Calculated properties

tetragonal Cs₂ClF (P4/mmm); r²SCAN (remark: doubtful: it includes the strain energy of another functional's geometry); E_mix (ref. CsF and CsCl, both Fm3̄m): 101.5 meV per atom
cubic Cs₄Cl₃F (Pm3̄m); WC (remark: doubtful: it includes the strain energy of another functional's geometry); E_mix (ref. CsF and CsCl, both Fm3̄m): 54.88 meV per atom